Calculated properties

r2SCAN+U shifted to the HSE06 gap run on magnesium nickel cobalt oxide MgNiCo2O6 (P-1, triclinic) finished: calculated excess of the optical onset over the energy gap = 0.11 eV, optical absorption edge at 10 μm⁻¹ (direct transitions only) = 2.22 eV, α_direct at λ = 589 nm = 0.00 per μm, η_max of an ideal 0.5 μm thick solar cell (direct transitions only) = 18.9 %
r2SCAN run on SrPdAuSn2 intermetallic (P4/nmm, tetragonal) finished: calculated E_gap = 0.0 eV
LDA run on magnesium hafnium fluoride MgHfF6 (R-3, rhombohedral) finished: frequency of the lowest Γ-point optical mode (negative values denote imaginary frequencies) = -52.49 cm^-1
r2SCAN + SOC run on SrCuNb2O6F (I-4m2), holes (remark: The undoped crystal's own electrons and holes change the coefficient by 10 μV/K or more up to 10²⁰ per cm³ at 300 K, up to 10²¹ at 600 K and up to 10²¹ at 900 K, and the second set's often at heavier doping and lower temperature too. Those values, of which some even have their sign reversed, hang on the gap, and on giving electrons and holes the same relaxation time. r2SCAN usually makes a gap too narrow. HSE06 gives these bands a gap of 1.28 eV; The holes are so heavy that they may hop rather than move in bands, which the calculation assumes) finished: thermopower S with 1e+18 carriers/cm³ at 300 K = -303 μV K⁻¹, thermopower S with 1e+19 carriers/cm³ at 300 K = -217 μV K⁻¹, thermopower S with 1e+20 carriers/cm³ at 300 K = 256 μV K⁻¹, thermopower S with 1e+21 carriers/cm³ at 300 K = 127 μV K⁻¹
r2SCAN+rVV10 run on Zr (0001) in contact with LaOBr (001) (matlockite type) (remark: this method failed a lab check: a work of adhesion's change between two substrates) finished: reversible work per unit area to separate the interface into two free surfaces = 0.77 J/m^2, metal–substrate work of adhesion Wa (not exceeding 2σ_metal) = 0.77 J/m^2, Young contact angle θY = 127 deg
r2SCAN+rVV10 run on cubic LaRh2 (100)/hexagonal Hf (0001) interface, fit 2 finished: work per unit area to separate the interface into two free surfaces = 4.27 J/m^2, minimum interfacial distance = 2.51 Å, contact potential difference V_CPD = -0.611 eV
r2SCAN run on BaGa2Si2O8 (C2/c, monoclinic), (11-1) surface plane, top layer GaSi, then 2 O finished: outward relaxation of surface Ga atoms relative to the slab center = -0.86 Å, outward relaxation of surface Si atoms relative to the slab center = -0.56 Å
r2SCAN run on beta-dirubidium oxalate finished: shear modulus of elasticity = 12 GPa, modulus of elasticity = 31 GPa
r2SCAN run on MgIn contact on AlP (001) finished: interfacial energy per unit area (γ_int) = 0.43 J/m^2
AM05 run on CoSn4 intermetallic (P4/nbm, tetragonal) (remark: doubtful) finished: DOS within ~0.2 eV of EF = 0.404 states/eV per atom
r2SCAN+rVV10 and r2SCAN run on CuHgSCl (Pmma) finished: frequency of the most intense IR-active phonon = 240 cm^-1, integrated intensity of the strongest infrared absorption band = 71.9 km/mol, total integrated IR intensity = 437 km/mol, highest longitudinal-optic (LO) polar mode frequency = 361 cm^-1
PBEsol run on HfZrAg2Cu2Al2 (P-4m2, tetragonal) finished: bulk elastic modulus = 137 GPa